Calculated properties

DFT (LDA) predicts that HgAsSb (space group P3m1, no. 156) (remark: doubtful: it relaxed to a cell whose proportions differ from the given one's by over 8%) has a unit cell volume of 72.23 Å³, a number of atoms in the cell of 3 and a volume per atom of 24.08 Å³.

PET-OMAD-S (machine-learned potential) predicts that simple cubic Sn has a cell volume (1 atom) of 27.82 Å³.